With BLYP, we obtain for CdSnGePAs [P1, #1] a near-Fermi-level density of states (DOS, window half-width ≈ 0.4 eV) of 0.106 states/eV per atom.
Calculations on Pd3Cu5Au3 [Cm, #8] with DFT-r2SCAN yield a single-crystal elastic constant C46 of 5.2 GPa.
With r²SCAN+U, we obtain for EuMn2O5 [Pbam, #55] a real dielectric function ε_1(633 nm) of 7.8 and an imaginary permittivity ε″ at 633 nm of 1.7.
Calculations on Na2Li2B2O5 [Cmcm, #63] (evaluated at temperature T = 300 K) with DFT-r2SCAN yield a cubic anharmonicity of the forces at classical thermal amplitudes as a percentage of the harmonic term of 15.